Simulation summary

Crystal	Symmetry	Method	Magnetic moment [μB per atom]
trigonal KLi₂GdAs₂ (potassium lithium gadolinium arsenide)	P3̄m1	r2SCAN	0.00
orthorhombic ZrSnO₄ (zirconium tin oxide)	Pmn2₁	r²SCAN+rVV10	0.00
tetragonal Ti-W-Cu compound TiW₂Cu	P4/nmm	PBE	0.00
Mn6FeOsIr2	I41md	r2SCAN	0.00
cubic CsPtF₃ (cesium platinum fluoride)	Pm3̄m	r2SCAN	0.00
rhombohedral K4 O7 P2	R3m	r2SCAN	0.00
tetragonal PaSb₂ (protactinium antimonide)	P4/nmm	r2SCAN	0.00
Ni2In-type SrH₂	-	HSE06	0.00